| compound | symmetry | theory | result |
|---|---|---|---|
| NiTeF6 | R-3 | r2SCAN+U shifted to the HSE06 gap | refractive index in the long-wavelength limit 1.71; electronic contribution to the dielectric constant 2.93; optical constant n at 589 nm 1.75; Δn(λ → ∞) 0.012; refractive-index anisotropy at 589 nm 0.013; Abbe's number 26 |
| Cs₂(OH)At | No. 11 | r2SCAN+rVV10 shifted to the HSE06 gap | refractive index in the long-wavelength limit 1.75; electronic contribution to the dielectric constant 3.06; optical constant n at 589 nm 1.79; Δn(λ → ∞) 0.016; refractive-index anisotropy at 589 nm 0.014; Abbe's number 25 |
| Zn2Mn(AsO4)2 | P-1 | r2SCAN+U shifted to the HSE06 gap | refractive index in the long-wavelength limit 1.81; electronic contribution to the dielectric constant 3.27; optical constant n at 589 nm 1.84; Δn(λ → ∞) 0.042; refractive-index anisotropy at 589 nm 0.045; Abbe's number 38 |
| potassium titanium chloride (K₃TiCl₆) | No. 14 | r2SCAN+U+rVV10 shifted to the HSE06 gap | refractive index in the long-wavelength limit 1.70; electronic contribution to the dielectric constant 2.89; optical constant n at 589 nm 1.73; Δn(λ → ∞) 0.029; refractive-index anisotropy at 589 nm 0.035; Abbe's number 31 |
| Bi2Se2ICl | P3m1 | r2SCAN shifted to the HSE06 gap with spin–orbit coupling | refractive index in the long-wavelength limit 3.22; electronic contribution to the dielectric constant 10.4; optical constant n at 589 nm 3.58; Δn(λ → ∞) 0.401; refractive-index anisotropy at 589 nm 0.312; threshold energy for direct absorption of 1 per micrometer 0.93 eV |
| chromium niobium fluoride (CrNbF₆) | No. 139 | r2SCAN+U shifted to the HSE06 gap | refractive index in the long-wavelength limit 1.50; electronic contribution to the dielectric constant 2.26; optical constant n at 589 nm 1.53; Δn(λ → ∞) 0.036; refractive-index anisotropy at 589 nm 0.040; threshold energy for direct absorption of 1 per micrometer 3.97 eV |
| lithium strontium bismuth sulfide (LiSr₂BiS₄) | No. 74 | r2SCAN shifted to the HSE06 gap | refractive index in the long-wavelength limit 2.51; electronic contribution to the dielectric constant 6.32; optical constant n at 589 nm 2.72; Δn(λ → ∞) 0.098; refractive-index anisotropy at 589 nm 0.140; threshold energy for direct absorption of 1 per micrometer 2.78 eV |
| rubidium tin molybdenum fluoride (RbSnMoF₆) | No. 74 | r2SCAN+U shifted to the HSE06 gap | refractive index in the long-wavelength limit 1.67; electronic contribution to the dielectric constant 2.77; optical constant n at 589 nm 1.71; Δn(λ → ∞) 0.037; refractive-index anisotropy at 589 nm 0.048; Abbe's number 22 |
| cerium tantalum oxide (CeTaO₄) | No. 88 | r2SCAN+U shifted to the HSE06 gap | refractive index in the long-wavelength limit 1.96; electronic contribution to the dielectric constant 3.86; optical constant n at 589 nm 1.99; Δn(λ → ∞) 0.035; refractive-index anisotropy at 589 nm 0.035; Abbe's number 49 |
| LiVO(PO4) | P-1 | r2SCAN+U shifted to the HSE06 gap | refractive index in the long-wavelength limit 1.86; electronic contribution to the dielectric constant 3.46; optical constant n at 589 nm 1.90; Δn(λ → ∞) 0.213; refractive-index anisotropy at 589 nm 0.236; Abbe's number 29 |
| Tb₂CBrCl | No. 156 | r2SCAN+rVV10 shifted to the HSE06 gap | refractive index in the long-wavelength limit 2.65; electronic contribution to the dielectric constant 7.04; optical constant n at 589 nm 2.38; Δn(λ → ∞) 0.384; refractive-index anisotropy at 589 nm 0.261; threshold energy for direct absorption of 1 per micrometer 1.48 eV |
| silver cobalt fluoride (AgCo₂F₆) | No. 2 | r2SCAN+U shifted to the HSE06 gap | refractive index in the long-wavelength limit 2.67; electronic contribution to the dielectric constant 7.13; optical constant n at 589 nm 1.54; Δn(λ → ∞) 1.758; refractive-index anisotropy at 589 nm 1.633; threshold energy for direct absorption of 1 per micrometer 0.84 eV |
| rubidium praseodymium erbium telluride (Rb₂PrErTe₄) | No. 10 | r2SCAN+rVV10 shifted to the HSE06 gap | refractive index in the long-wavelength limit 2.48; electronic contribution to the dielectric constant 6.17; optical constant n at 589 nm 2.81; Δn(λ → ∞) 0.169; refractive-index anisotropy at 589 nm 0.320; threshold energy for direct absorption of 1 per micrometer 2.58 eV |
| CsAgB₂Br₈ | No. 147 | r2SCAN+rVV10 shifted to the HSE06 gap | refractive index in the long-wavelength limit 1.89; electronic contribution to the dielectric constant 3.57; optical constant n at 589 nm 1.93; Δn(λ → ∞) 0.009; refractive-index anisotropy at 589 nm 0.010; Abbe's number 34 |
| CaScS₂F | No. 129 | r2SCAN shifted to the HSE06 gap | refractive index in the long-wavelength limit 2.35; electronic contribution to the dielectric constant 5.51; optical constant n at 589 nm 2.50; Δn(λ → ∞) 0.155; refractive-index anisotropy at 589 nm 0.216; threshold energy for direct absorption of 1 per micrometer 2.80 eV |
| K₃AsO₃Se | No. 11 | r2SCAN shifted to the HSE06 gap | refractive index in the long-wavelength limit 1.74; electronic contribution to the dielectric constant 3.04; optical constant n at 589 nm 1.78; Δn(λ → ∞) 0.145; refractive-index anisotropy at 589 nm 0.171; Abbe's number 26 |